{"compound": "Zr3AlN2", "space_group": "P6_3/mmc", "method": "DFT-r2SCAN", "root-mean-square displacement of aluminum along the c axis at 298 K [Å]": 0.062, "root mean square atomic displacement (Al, ⊥ c, 298 K) [Å]": 0.107, "root-mean-square displacement of zirconium along the c axis at 298 K [Å]": 0.058, "root mean square atomic displacement (Zr, ⊥ c, 298 K) [Å]": 0.054, "root-mean-square displacement of nitrogen along the c axis at 298 K [Å]": 0.065, "root mean square atomic displacement (N, ⊥ c, 298 K) [Å]": 0.062}
{"compound": "Ta3La2O8S2", "space_group": "Pnnm", "method": "DFT-r2SCAN", "root mean square displacement (RMSD) of O along the crystallographic a axis at 298 K [Å]": 0.080, "root-mean-square displacement of oxygen atoms along b at 298 K [Å]": 0.086, "root-mean-square displacement of oxygen along the c axis at 298 K [Å]": 0.077, "root mean square displacement (RMSD) of S along the crystallographic a axis at 298 K [Å]": 0.081, "root-mean-square displacement of sulfur atoms along b at 298 K [Å]": 0.079, "root-mean-square displacement of sulfur along the c axis at 298 K [Å]": 0.081}
{"compound": "Ni4ZnO5", "space_group": "Immm", "method": "r2SCAN+U", "root mean square displacement (RMSD) of Zn along the crystallographic a axis at 298 K [Å]": 0.070, "root-mean-square displacement of zinc atoms along b at 298 K [Å]": 0.067, "root-mean-square displacement of zinc along the c axis at 298 K [Å]": 0.070, "root mean square displacement (RMSD) of Ni along the crystallographic a axis at 298 K [Å]": 0.060, "root-mean-square displacement of nickel atoms along b at 298 K [Å]": 0.061, "root-mean-square displacement of nickel along the c axis at 298 K [Å]": 0.061}
{"compound": "CrSmTeO6", "space_group": "P-31c", "method": "r2SCAN+U", "root-mean-square displacement of samarium along the c axis at 298 K [Å]": 0.061, "root mean square atomic displacement (Sm, ⊥ c, 298 K) [Å]": 0.075, "root-mean-square displacement of chromium along the c axis at 298 K [Å]": 0.069, "root mean square atomic displacement (Cr, ⊥ c, 298 K) [Å]": 0.056, "root-mean-square displacement of tellurium along the c axis at 298 K [Å]": 0.061, "root mean square atomic displacement (Te, ⊥ c, 298 K) [Å]": 0.053}